perchloric anhydride (Cl2O7) in C2/c, no. 15 was studied in r2SCAN+D4, where its unit cell volume (36 atoms) equals 504.0 Å³ and its volume per atom equals 14.00 Å³.
NbZrHf2N4 in R-3m, no. 166 was studied in r2SCAN, where its volume of the unit cell (hexagonal axes) equals 276.4 Å³ and its number of atoms in the cell equals 24.